[DFT-r2SCAN] intermetallic Y₉Co₂Zn₈ [#65]: cell volume V = 829.2 Å³, number of atoms in the cell = 38
[r²SCAN+U] FeNi₂SbO₆ [#146]: cell volume V (hexagonal axes) = 314.4 Å³, number of atoms in the cell = 30
[r²SCAN+rVV10] aluminium vanadate [#63]: cell volume V (24 atoms) = 255.2 Å³
[RPBE] tetragonal CsAuBr3 perovskite [I4/mmm]: cell volume V = 889.2 Å³, number of formula units Z = 4
[HSE12] TaNiAgAl [F-43m]: cell volume V = 236.6 Å³, number of atoms in the cell = 16, volume per atom = 14.79 Å³
[DFT-PBE] Rb₂AuAs (rubidium gold arsenide) [#63]: cell volume V = 552.3 Å³, number of formula units Z = 4
[r²SCAN+rVV10] La3CuO5 [P-1]: cell volume V (36 atoms) = 599.4 Å³
[r²SCAN+U] Tl₃VF₆ (thallium vanadium fluoride) [#166]: cell volume V (hexagonal axes) = 580.2 Å³, number of atoms in the cell = 30, volume per atom = 19.34 Å³
[DFT (LDA)] gallium phosphate [#82]: cell volume V (Z = 2) = 168.2 Å³
[DFT-r2SCAN] intermetallic Tb₂Cu₂In [#127]: cell volume V = 210.8 Å³, number of atoms in the cell = 10, volume per atom = 21.08 Å³
[PET-MAD-S 1.6 (machine-learned potential)] TlCuCdS₂ (thallium copper cadmium sulfide) [#13]: cell volume V (10 atoms) = 249.2 Å³
[DFT-r2SCAN] Mo₃C₂ (molybdenum carbide) [#167]: cell volume V (hexagonal axes, Z = 6) = 350.6 Å³